Simulation summary

* amorphous Si76Al24 oxynitride with 57% N: r2SCAN with HSE06's shift (remark: a learned potential made the glass) calculated Tauc optical gap 4.897 eV, RI at 633 nm 1.826
* amorphous Si51B27Ca22 oxide: r2SCAN with HSE06's shift (remark: a learned potential made the glass) calculated Tauc optical gap 6.88 eV, RI at 633 nm 1.553
* amorphous Hf56Ta39Si5 oxide: r2SCAN with HSE06's shift (remark: a learned potential made the glass) calculated Tauc optical gap 4.894 eV, RI at 633 nm 2.065
* amorphous Zr–Ta–Nb–Ge–O (10.7 at.% Zr, 8.5 at.% Ta, 8.2 at.% Nb, 3.1 at.% Ge and 69.5 at.% O): r2SCAN with HSE06's shift (remark: a learned potential made the glass) calculated Tauc optical gap 4.513 eV, RI at 633 nm 2.109